DFT results

demicheleite-(Br) (BiSBr) (space group Pnma)
functional: r2SCAN+rVV10 with independent particles and r2SCAN+rVV10's gap
ε∞ (IPA): 8.49
polarization-dependent absorption edge shift: 0.29 eV

tavorite-type iron(III) hydroxide sulfate
functional: r²SCAN
ρ_calc: 3.21 g/cc
E_hull (compound itself excluded from the hull): -7 meV per atom
cohesive energy Ec: 4.47 eV per atom

CsCl-type LiAg (space group Pm-3m), +2% biaxial strain in the (110) plane
functional: PBEsol
remark: without LO-TO splitting
maximum zone-center phonon frequency (no LO-TO splitting): 349 cm^-1

GaIn2 (space group #225), with the lattice vectors of PtIn2
functional: PBEsol
electronic density of states near the Fermi level (within about 0.2 eV): 0.439 states/eV per atom
direction-averaged Drude plasma frequency: 9.500 eV
product of resistivity and electron mean free path, averaged over directions: 7.544 10⁻¹⁶ Ω m²